formula	space group	functional	result
CsBi₂Cl₈	Cmmm, #65	r²SCAN+rVV10	calculated band gap 0.00 eV
NaFeCl₃	P2₁/m, #11	r²SCAN+U+rVV10	E_above_hull 27 meV atom⁻¹; theoretical density 2.73 g/cm³